Calculated properties

## β-CuSCN (P63mc), S self-interstitial (S_i)
r²SCAN with HSE06 band edges results
unpaired electron count at charge 0: 0.00
unpaired electron count at charge -1: 1
unpaired electron count at charge -2: 0.00

## BeSnAsP (I212121), vacant P site (Va_P)
r²SCAN with HSE06 band edges results
unpaired electron count at charge +1: 0.00
unpaired electron count at charge 0: 1
unpaired electron count at charge -1: 0.00

## calcium ferrite-type MgAl2O4 (Pnma), Al on Mg's site
r²SCAN with HSE06 band edges results
unpaired electron count at charge +1: 0.00
unpaired electron count at charge 0: 1
unpaired electron count at charge -1: 0.00

## α-GeTe (R3m), Re on Ge's site
r²SCAN+rVV10 with HSE06 band edges results
unpaired electron count at charge +2: 3
unpaired electron count at charge +1: 2
unpaired electron count at charge 0: 1
unpaired electron count at charge -1: 0.00

## MoS2 (P63/mmc), vacant S site (Va_S)
r²SCAN+rVV10 with HSE06 band edges results
remark: The perfect crystal gains by a distortion that a defect or a carrier set off in another calculation, so it is probably unstable at 0 K, and these numbers are for the undistorted form
unpaired electron count at charge 0: 0.00
unpaired electron count at charge -1: 1

## lithium niobate-type ZnGeO3, antisite Ge on the Zn sublattice (Ge_Zn)
r²SCAN with HSE06 band edges results
remark: further charges may be stable
unpaired electron count at charge +2: 0.00
unpaired electron count at charge +1: 1

## Rb2Cu2TiS4 (P42/mcm), Ba dopant on a Rb site (Ba_Rb)
r²SCAN with HSE06 band edges results
remark: further charges may be stable
unpaired electron count at charge +1: 0.00
unpaired electron count at charge 0: 1

## BaZn(BO3)F (P-6), Si dopant on a B site (Si_B)
r²SCAN with HSE06 band edges results
unpaired electron count at charge +1: 0.00
unpaired electron count at charge 0: 1
unpaired electron count at charge -1: 0.00

## BaSrO2 (R-3m), Ba on Sr's site
r²SCAN with HSE06 band edges results
unpaired electron count at charge +1: 1
unpaired electron count at charge 0: 0.00

## 8H-SiC, Al dopant on a Si site (Al_Si), 2b site (1/3, 2/3, 0.75)
r²SCAN with HSE06 band edges results
remark: further charges may be stable
unpaired electron count at charge 0: 1
unpaired electron count at charge -1: 0.00

## Sr2InTaO6 (P21/c), Ni dopant on a Ta site (Ni_Ta)
r²SCAN with HSE06 band edges results
unpaired electron count at charge +2: 1
unpaired electron count at charge +1: 2
unpaired electron count at charge 0: 1
unpaired electron count at charge -1: 0.00
unpaired electron count at charge -2: 1
unpaired electron count at charge -3: 2

## chalcopyrite GaAlAs2, antisite As on the Al sublattice (As_Al)
r²SCAN with HSE06 band edges results
remark: further charges may be stable
unpaired electron count at charge +2: 0.00
unpaired electron count at charge +1: 1
unpaired electron count at charge 0: 0.00
unpaired electron count at charge -2: 0.00

## Sr3MgPtO6 (R-3c), O self-interstitial (O_i)
r²SCAN with HSE06 band edges results
remark: further charges may be stable
unpaired electron count at charge 0: 0.00
unpaired electron count at charge -1: 1
unpaired electron count at charge -2: 0.00

## TiSnO4 (I41md), Cl on O's site, site 8b at 0 0.2 0.24
r²SCAN with HSE06 band edges results
remark: further charges may be stable
unpaired electron count at charge +1: 0.00
unpaired electron count at charge 0: 1

## Bi6HfO8(PO4)2 (C2), Pb dopant on a Bi site (Pb_Bi), Wyckoff site 4c, atomic coordinates 0.01, 0, 0.35
r²SCAN with HSE06 band edges results
unpaired electron count at charge +1: 0.00
unpaired electron count at charge 0: 1
unpaired electron count at charge -1: 0.00